Calculated properties

interstitial F at the SiO2/Si(001) interface, abrupt model, areal density 1.69 × 10¹⁴ cm⁻² by DFT (r2SCAN) (remark: another sort of site lies lower; an idealized interface; this method failed its lab check) → solute segregation energy ΔE_seg referenced to a bulk-like site in Si -1.51 eV
Zn impurity on the Ga site at the interface between TiN(111) and GaN(10-10), areal density 0.76 × 10¹⁴ cm⁻² by DFT (r2SCAN) (remark: the reference site may not be converged; an idealized interface; this method failed its lab check on Si and Ge) → bulk-to-interface segregation energy ΔE_seg (GaN bulk reference) -1.13 eV